Simulation summary

We ran HSE06, on the structure from r2SCANh on Ca3In2O6 in Pmc21 and found that its high-frequency dielectric constant (HSE06) is 3.69.
We ran HSE06, on the structure from r2SCAN on tetragonal CsN3 in I4/mcm and found that its high-frequency dielectric constant (HSE06) is 2.52.